| Crystal | Symmetry | Method | Result |
|---|---|---|---|
| Cs$_3$Mn$_2$O$_4$ | P2$_1$/c, no. 14 | HSE06 | highest Mn on-site moment magnitude within atom-centered spheres 3.92 μB |
| ZnNiMnO4 | P4122 | HSE06 | highest Mn on-site moment magnitude within atom-centered spheres 2.64 μB; highest Ni on-site moment magnitude within atom-centered spheres 1.69 μB |